C<sub>8</sub>H<sub>20</sub>Cl<sub>5</sub>Hg<sub>2</sub>N in P-1, triclinic
functional: r²SCAN+rVV10
E<sub>hull</sub>: 59 meV per atom
energy of cohesion: 3.71 eV atom⁻¹
ρ<sub>calc</sub>: 2.94 g cm⁻³
ΔE<sub>f</sub> with SOC: -0.341 eV atom⁻¹

defect chalcopyrite zinc selenogallate, neutral vacancy on the Zn sublattice (VZn), Zn-rich limit
functional: DFT (r2SCAN)
defect formation energy (no ionic relaxation): 3.74 eV
change in total magnetic moment: 2 μB

ordered LiCl<sub>0.75</sub>Br<sub>0.25</sub> in Pm-3m, cubic
functional: WC
lowest ω<sub>opt</sub>(Γ) (< 0 if imaginary): 93.85 cm-1

IrN2 in P21/c
functional: DFT (r2SCAN)
shear modulus: 226 GPa
modulus of elasticity in tension: 562 GPa
transverse contraction ratio: 0.25
ρ<sub>calc</sub>: 13.3 g cm⁻³
inverse volume compressibility: 365 GPa
elastic anisotropy (universal index): 0.77
experimental value: bulk modulus = 428 GPa

Ba<sub>2</sub>EuCmO<sub>6</sub> in Fm-3m, cubic
functional: DFT (r2SCAN)
number of electrons in occupied 6d states per curium atom: 1.5
occupied Cm 6d band center relative to the VBM: -3.40 eV
number of electrons in occupied 5f states per curium atom: 6.8
occupied Cm 5f band center relative to the VBM: -2.07 eV
occupation n_2p per O atom: 4.8
mean energy of the filled oxygen 2p states measured from the valence band edge: -2.54 eV

LaNi<sub>2</sub>Ir<sub>3</sub> in P6/mmm, hexagonal
functional: DFT (r2SCAN)
formation enthalpy: -0.5 eV atom⁻¹

BaCa<sub>4</sub>Co<sub>2</sub>N<sub>4</sub> in P4/ncc, tetragonal
functional: hybrid DFT (HSE06)
high-frequency dielectric constant ε<sub>∞</sub>: 5.94
n: 2.44
birefringence: 0.043
below-gap reflectance: 0.175
electronic polarizability α<sub>e</sub>: 31.1 Å³ per formula unit

BiIn<sub>2</sub>SnSe<sub>4</sub> in P2/m, monoclinic
functional: r²SCAN+rVV10
unscreened free-electron (Drude) plasma energy: 3.75 eV
lowest bare plasma energy over all polarisations: 3.48 eV
lowest plasmon frequency: 14.98 eV
Q<sub>LSP</sub> (−ε′/ε″) at 633 nm: 0.00
solar absorptance of an opaque sample: 44 %
visible transmittance T<sub>vis</sub> at a film thickness of 10 nm: 19 %

K<sub>5</sub>NbO<sub>4</sub>Cl<sub>2</sub> in Amm2, orthorhombic
functional: DFT (r2SCAN)
modulus of the chlorine nuclear quadrupole coupling e²Qq/h: 6.14 MHz
highest-frequency Cl NQR line: 3.17 MHz

Sc<sub>2</sub>Mo in P4/nmm, tetragonal
functional: DFT (r2SCAN)
shear modulus: 46 GPa
modulus of elasticity in tension: 115 GPa

HfPdAu in P4/nmm
functional: DFT (r2SCAN)
reflectance at 450 nm: 44 %
reflectance at 550 nm: 43 %
reflectance at 633 nm: 40 %
reflectance at 650 nm: 40 %

Rb<sub>2</sub>S (rubidium sulphide) in Pnma, orthorhombic
functional: r²SCAN with spin–orbit coupling
valence-band spin splitting: 0.00 meV
k-linear spin-splitting coefficient of the valence band: 0.00 eV Å
energy separation of the spin-split conduction bands: 0.00 meV
CB spin-splitting coefficient α: 0.00 eV Å

Tl<sub>2</sub>TiF<sub>6</sub> in P-3m1, trigonal, CB electrons
functional: HSE06 with spin–orbit coupling
remark: The electrons are so heavy that they may hop rather than move in bands, which the calculation assumes
thermopower at room temperature for a doping level of 1e+18 cm⁻³: -842 μV K⁻¹
thermopower at room temperature for a doping level of 1e+19 cm⁻³: -644 μV K⁻¹
thermopower at room temperature for a doping level of 1e+20 cm⁻³: -446 μV K⁻¹
thermopower at room temperature for a doping level of 1e+21 cm⁻³: -254 μV K⁻¹

C<sub>28</sub>H<sub>14</sub>F<sub>10</sub>N<sub>4</sub> in P-1, triclinic
functional: r²SCAN+rVV10 shifted to the HSE06 gap
real part of the refractive index at 589 nm with the electric field 25° off the a axis: 1.49
index of refraction at 589 nm along a principal axis tilted 51° from b: 1.87
589 nm refractive index for polarization 39° off the c-axis: 2.54

Ta<sub>2</sub>MoSi<sub>6</sub> in C222, orthorhombic
functional: DFT (PBEsol)
electronic DOS in a window of about ±0.2 eV centered on the Fermi energy: 0.321 states/eV per atom
polycrystalline shear modulus in the Voigt-Reuss-Hill approximation: 152.5 GPa
VRH Young's modulus: 366.2 GPa
isotropic Poisson ratio (VRH): 0.200
polycrystalline longitudinal elastic wave velocity v<sub>l</sub>: 7.016 km/s
polycrystalline transverse sound velocity: 4.294 km/s

Mg3MnTe4 in P-4m2, temperature: 300, grain: 50, mass of: Mg, mass: 112.4
functional: Boltzmann equation in r²SCAN, with Mg's mass set to 112.4
remark: without scattering by spins
κ<sub>L</sub> along b at room temperature (r2SCAN, phonon BTE, modified mass for one element): 7.49 W m⁻¹ K⁻¹
r²SCAN Boltzmann transport lattice thermal conductivity κ<sub>lat</sub> along c at room temperature with an artificial mass for one element: 7.02 W m⁻¹ K⁻¹
κ<sub>l</sub>,avg (T = 300 K, grain size 50 nm, BTE/r2SCAN, mass of one species altered): 2.53 W m⁻¹ K⁻¹

Ca3Ag2Au2 in Cmmm
functional: DFT (r2SCAN)
Re ε<sub>r</sub> at 633 nm wavelength: -7.9
imaginary permittivity ε″ at 633 nm: 7.0

NbNiB<sub>2</sub> in Pnma, orthorhombic
functional: DFT (r2SCAN)
Nb 4d PDOS at E<sub>F</sub> (states/eV/Nb atom): 0.34
Ni 3d PDOS at E<sub>F</sub> (states/eV/Ni atom): 0.40
B 2p PDOS at E<sub>F</sub> (states/eV/B atom): 0.088

InAlBP<sub>3</sub> in Cm, monoclinic, +1.2% [010] uniaxial strain
functional: rMGGAC
remark: doubtful: the run may have ended in a false, metastable or unconverged electronic or spin state
computed band-gap energy: 1.1 eV

cubic double perovskite strontium aluminum tantalate, wavelength: 589
functional: HSE06 with independent particles
HSE06 absorption coefficient at 589 nm: 0 per μm
HSE06 high-frequency dielectric constant in the independent-particle approximation: 3.79
HSE06 Abbe number: 41.6

Na<sub>2</sub>CdBr<sub>3</sub>Cl in Amm2, orthorhombic
functional: DFT (PBEsol)
⟨ε<sub>∞</sub>⟩: 3.106
polarization-averaged long-wavelength refractive index: 1.762

Nb<sub>11</sub>V in Cmmm, orthorhombic
functional: PET-OMat-S (machine-learned potential)
remark: without LO-TO splitting
highest optical phonon frequency at Γ: 224 cm-1

film of YB<sub>12</sub> on GaN(10-10)
functional: DFT (r2SCAN)
interfacial energy per unit area (γ<sub>int</sub>): 2.02 J m-2

zinc gallium oxide spinel, p-type carriers
functional: HSE06 with spin–orbit coupling
thermopower at 600 K for a doping level of 1e+18 cm⁻³: 851 μV K⁻¹
thermopower at 600 K for a doping level of 1e+19 cm⁻³: 653 μV K⁻¹
thermopower at 600 K for a doping level of 1e+20 cm⁻³: 455 μV K⁻¹
thermopower at 600 K for a doping level of 1e+21 cm⁻³: 257 μV K⁻¹